Computed values

When Ag2Au3Ga2 (C2/m) is calculated with r2SCAN, the mean Bader basin volume (Ag) is 17.4 Å³, the mean Bader basin volume (Au) is 20.0 Å³ and the mean Bader basin volume (Ga) is 14.1 Å³.

We ran r2SCAN on Sc5NbRu6 intermetallic (Immm) and found that its mean Bader basin volume (Sc) is 9.9 Å³, its mean Bader basin volume (Nb) is 13.6 Å³ and its mean Bader basin volume (Ru) is 21.8 Å³.

We ran r2SCAN on Y4AsP3 (Cmmm) and found that its mean Bader basin volume (Y) is 15.2 Å³, its mean Bader basin volume (As) is 32.6 Å³ and its mean Bader basin volume (P) is 31.3 Å³.

We ran r2SCAN+rVV10 on CaLa4P5 (calcium lanthanum phosphide) (Immm) and found that its mean Bader basin volume (Ca) is 14.4 Å³, its mean Bader basin volume (La) is 22.2 Å³ and its mean Bader basin volume (P) is 33.8 Å³.

We ran r2SCAN on Ca3MnN3 (calcium manganese nitride) (P63/m) and found that its mean Bader basin volume (Ca) is 13.4 Å³, its mean Bader basin volume (Mn) is 14.7 Å³ and its mean Bader basin volume (N) is 18.8 Å³.

We ran r2SCAN on CaMg2Pt2 intermetallic (I4/mmm) and found that its mean Bader basin volume (Ca) is 14.3 Å³, its mean Bader basin volume (Mg) is 6.3 Å³ and its mean Bader basin volume (Pt) is 37.7 Å³.

We ran r2SCAN on HfNiCu intermetallic (Cmmm) and found that its mean Bader basin volume (Hf) is 13.3 Å³, its mean Bader basin volume (Ni) is 15.0 Å³ and its mean Bader basin volume (Cu) is 14.8 Å³.

We ran r2SCAN on SrRuSi (strontium ruthenium silicide) (P4/nmm) and found that its mean Bader basin volume (Sr) is 25.8 Å³, its mean Bader basin volume (Ru) is 20.9 Å³ and its mean Bader basin volume (Si) is 29.9 Å³.